Computed values

Q: What does DFT-r2SCAN give for IrPdSn2 [Pmc2_1]?
A: The volume-normalized absorption cross section of a small nanosphere in water (400–700 nm) is 15 μm²/μm³ and the volume-normalized absorption cross section of a small nanosphere in water (700–1350 nm) is 4.8 μm²/μm³.

Q: What does DFT-r2SCAN give for Y6Ir5Au [Immm]?
A: The volume-normalized absorption cross section of a small nanosphere in water (400–700 nm) is 25 μm²/μm³ and the volume-normalized absorption cross section of a small nanosphere in water (700–1350 nm) is 4.7 μm²/μm³.

Task: estimate the DFT-r2SCAN result for LaMgIrGe2 [I-4m2].
Answer: volume-normalized absorption cross section of a small nanosphere in water (400–700 nm) 16 μm²/μm³ and volume-normalized absorption cross section of a small nanosphere in water (700–1350 nm) 6.6 μm²/μm³

Task: estimate the DFT-r2SCAN result for NaCl-type americium phosphide.
Answer: volume-normalized absorption cross section of a small nanosphere in water (400–700 nm) 16 μm²/μm³ and volume-normalized absorption cross section of a small nanosphere in water (700–1350 nm) 9.7 μm²/μm³

Task: estimate the DFT-r2SCAN result for SmIrSi3 [I4mm].
Answer: volume-normalized absorption cross section of a small nanosphere in water (400–700 nm) 11 μm²/μm³ and volume-normalized absorption cross section of a small nanosphere in water (700–1350 nm) 4.7 μm²/μm³

Task: estimate the DFT-r2SCAN result for La5Ni4 [C2/m].
Answer: volume-normalized absorption cross section of a small nanosphere in water (400–700 nm) 17 μm²/μm³ and volume-normalized absorption cross section of a small nanosphere in water (700–1350 nm) 4.7 μm²/μm³

Task: estimate the DFT-r2SCAN result for Ag3Zn4 [Immm].
Answer: volume-normalized absorption cross section of a small nanosphere in water (400–700 nm) 16 μm²/μm³ and volume-normalized absorption cross section of a small nanosphere in water (700–1350 nm) 2.1 μm²/μm³

Q: What does DFT-r2SCAN give for IrPtB [P2_1/m]?
A: The volume-normalized absorption cross section of a small nanosphere in water (400–700 nm) is 20 μm²/μm³ and the volume-normalized absorption cross section of a small nanosphere in water (700–1350 nm) is 4.0 μm²/μm³.

Q: What does DFT-r2SCAN give for Nb2Ni3Cu [P6_3/mmc]?
A: The volume-normalized absorption cross section of a small nanosphere in water (400–700 nm) is 12 μm²/μm³ and the volume-normalized absorption cross section of a small nanosphere in water (700–1350 nm) is 2.9 μm²/μm³.

Q: What does DFT-r2SCAN give for Ni2AgGa2 [P4/mbm]?
A: The volume-normalized absorption cross section of a small nanosphere in water (400–700 nm) is 15 μm²/μm³ and the volume-normalized absorption cross section of a small nanosphere in water (700–1350 nm) is 7.7 μm²/μm³.

Q: What does DFT-r2SCAN give for Sr2Rh5Ga4 [Fmmm]?
A: The volume-normalized absorption cross section of a small nanosphere in water (400–700 nm) is 23 μm²/μm³ and the volume-normalized absorption cross section of a small nanosphere in water (700–1350 nm) is 5.1 μm²/μm³.

Q: What does DFT-r2SCAN give for CeCoIn5 [P4/mmm]?
A: The volume-normalized absorption cross section of a small nanosphere in water (400–700 nm) is 13 μm²/μm³ and the volume-normalized absorption cross section of a small nanosphere in water (700–1350 nm) is 4.0 μm²/μm³.

Q: What does DFT-r2SCAN give for Y4Pd3Zn [Pmm2]?
A: The volume-normalized absorption cross section of a small nanosphere in water (400–700 nm) is 26 μm²/μm³ and the volume-normalized absorption cross section of a small nanosphere in water (700–1350 nm) is 6.1 μm²/μm³.

Task: estimate the DFT-r2SCAN result for BaZn3Ga4 [P4/mmm].
Answer: volume-normalized absorption cross section of a small nanosphere in water (400–700 nm) 12 μm²/μm³ and volume-normalized absorption cross section of a small nanosphere in water (700–1350 nm) 3.6 μm²/μm³

Task: estimate the DFT-r2SCAN result for ZrCoNiAl [F-43m].
Answer: volume-normalized absorption cross section of a small nanosphere in water (400–700 nm) 12 μm²/μm³ and volume-normalized absorption cross section of a small nanosphere in water (700–1350 nm) 3.4 μm²/μm³

Task: estimate the DFT-r2SCAN result for RhPdAs [F-43m].
Answer: volume-normalized absorption cross section of a small nanosphere in water (400–700 nm) 19 μm²/μm³ and volume-normalized absorption cross section of a small nanosphere in water (700–1350 nm) 6.2 μm²/μm³

Task: estimate the DFT-r2SCAN result for Pd3Bi2P [Cmcm].
Answer: volume-normalized absorption cross section of a small nanosphere in water (400–700 nm) 15 μm²/μm³ and volume-normalized absorption cross section of a small nanosphere in water (700–1350 nm) 4.3 μm²/μm³

Q: What does DFT-r2SCAN give for TmRhB4 [Pbam]?
A: The volume-normalized absorption cross section of a small nanosphere in water (400–700 nm) is 12 μm²/μm³ and the volume-normalized absorption cross section of a small nanosphere in water (700–1350 nm) is 6.1 μm²/μm³.

Task: estimate the DFT-r2SCAN result for PdCuAg [Cmcm].
Answer: volume-normalized absorption cross section of a small nanosphere in water (400–700 nm) 21 μm²/μm³ and volume-normalized absorption cross section of a small nanosphere in water (700–1350 nm) 5.8 μm²/μm³

Task: estimate the DFT-r2SCAN result for Ta3Nb2Fe2 [I4/mmm].
Answer: volume-normalized absorption cross section of a small nanosphere in water (400–700 nm) 12 μm²/μm³ and volume-normalized absorption cross section of a small nanosphere in water (700–1350 nm) 3.4 μm²/μm³

Q: What does r²SCAN+rVV10 give for NiIrSe4 [P2/m]?
A: The volume-normalized absorption cross section of a small nanosphere in water (400–700 nm) is 19 μm²/μm³ and the volume-normalized absorption cross section of a small nanosphere in water (700–1350 nm) is 4.7 μm²/μm³.

Task: estimate the DFT-r2SCAN result for BaPd2Ge [Pmmn].
Answer: volume-normalized absorption cross section of a small nanosphere in water (400–700 nm) 27 μm²/μm³ and volume-normalized absorption cross section of a small nanosphere in water (700–1350 nm) 4.6 μm²/μm³

Q: What does DFT-r2SCAN give for Ba2CaAu4Ge3 [P-4m2]?
A: The volume-normalized absorption cross section of a small nanosphere in water (400–700 nm) is 17 μm²/μm³ and the volume-normalized absorption cross section of a small nanosphere in water (700–1350 nm) is 7.0 μm²/μm³.

Task: estimate the DFT-r2SCAN result for Zr2SiP3 [P-4m2].
Answer: volume-normalized absorption cross section of a small nanosphere in water (400–700 nm) 9.9 μm²/μm³ and volume-normalized absorption cross section of a small nanosphere in water (700–1350 nm) 5.4 μm²/μm³

Task: estimate the DFT-r2SCAN result for CaFe6Ge6 [P6/mmm].
Answer: volume-normalized absorption cross section of a small nanosphere in water (400–700 nm) 12 μm²/μm³ and volume-normalized absorption cross section of a small nanosphere in water (700–1350 nm) 4.5 μm²/μm³

Task: estimate the DFT-r2SCAN result for Pd5Cu5B2 [F-43m].
Answer: volume-normalized absorption cross section of a small nanosphere in water (400–700 nm) 16 μm²/μm³ and volume-normalized absorption cross section of a small nanosphere in water (700–1350 nm) 4.1 μm²/μm³

Task: estimate the DFT-r2SCAN result for Sc4Ni2PdZn [R-3m].
Answer: volume-normalized absorption cross section of a small nanosphere in water (400–700 nm) 21 μm²/μm³ and volume-normalized absorption cross section of a small nanosphere in water (700–1350 nm) 11 μm²/μm³

Q: What does DFT-r2SCAN give for SrAu2Zn2 [I4/mmm]?
A: The volume-normalized absorption cross section of a small nanosphere in water (400–700 nm) is 20 μm²/μm³ and the volume-normalized absorption cross section of a small nanosphere in water (700–1350 nm) is 4.1 μm²/μm³.

Q: What does DFT-r2SCAN give for Y2Ga2Al [Immm]?
A: The volume-normalized absorption cross section of a small nanosphere in water (400–700 nm) is 17 μm²/μm³ and the volume-normalized absorption cross section of a small nanosphere in water (700–1350 nm) is 5.8 μm²/μm³.

Task: estimate the DFT-r2SCAN result for YRh2B [P6_222].
Answer: volume-normalized absorption cross section of a small nanosphere in water (400–700 nm) 14 μm²/μm³ and volume-normalized absorption cross section of a small nanosphere in water (700–1350 nm) 6.0 μm²/μm³

Task: estimate the DFT-r2SCAN result for ZrNiPdZn [F-43m].
Answer: volume-normalized absorption cross section of a small nanosphere in water (400–700 nm) 16 μm²/μm³ and volume-normalized absorption cross section of a small nanosphere in water (700–1350 nm) 9.6 μm²/μm³

Q: What does DFT-r2SCAN give for Sc2Au2Zn [P4/mbm]?
A: The volume-normalized absorption cross section of a small nanosphere in water (400–700 nm) is 22 μm²/μm³ and the volume-normalized absorption cross section of a small nanosphere in water (700–1350 nm) is 5.5 μm²/μm³.